DFT results

## eta-AuSn<sub>4</sub> (No. 68)
LDA results
conventional cell volume (20 atoms): 492.8 Å³

## AgCdGaTeSe2 (C2221)
r2SCAN results
conventional cell volume (Z = 4): 672.7 Å³
volume per atom: 28.03 Å³

## CaAlC<sub>2</sub> (No. 1)
r2SCAN+rVV10 results
conventional cell volume (Z = 12): 629.3 Å³

## CaZr<sub>4</sub>S<sub>8</sub> (No. 216)
PBE results
conventional cell volume (Z = 4): 1278 Å³

## Ni<sub>3</sub>Ga (No. 225)
OFR2 results
conventional cell volume: 175.8 Å³
number of atoms in the cell: 16

## SrMnO<sub>3</sub> (strontium manganite) (No. 221)
PBEsol results
remark: not the ground state
conventional cell volume (Z = 1): 54.43 Å³

## TaCuZn2 (Cmmm)
BEEF-vdW results
conventional cell volume: 118.7 Å³
number of atoms in the cell: 8

## Zr2NiZnGe2 (Immm)
PET-MAD-S 1.6 (machine-learned potential) results
conventional cell volume: 196.6 Å³
number of formula units Z: 2

## Hf(TeO3)2 (P21/c)
PBE results
conventional cell volume (Z = 2): 389.7 Å³

## TaNi<sub>3</sub> (No. 69)
LDA results
conventional cell volume: 185.7 Å³
number of atoms in the cell: 16
volume per atom: 11.61 Å³

## TaAl<sub>3</sub> (tantalum trialuminide) (No. 123)
PBEsol results
conventional cell volume: 65.62 Å³
number of formula units Z: 1

## Sr<sub>2</sub>Cu(SeO<sub>3</sub>)<sub>2</sub>Cl<sub>2</sub> (No. 14)
r2SCAN results
conventional cell volume (26 atoms): 423.8 Å³

## trigonal tellurium (No. 152)
PET-OMAD-S (machine-learned potential) results
conventional cell volume (3 atoms): 95.48 Å³
volume per atom: 31.83 Å³

## Gd<sub>2</sub>Ni<sub>8</sub>GaGe (No. 71)
r2SCAN results
conventional cell volume (24 atoms): 332.9 Å³

## Pt<sub>3</sub>B (No. 182)
SCAN results
conventional cell volume: 106.4 Å³
number of formula units Z: 2

## Cu<sub>2</sub>InAlS<sub>2</sub>Te<sub>2</sub> (No. 1)
r2SCAN results
conventional cell volume: 191.1 Å³
number of formula units Z: 1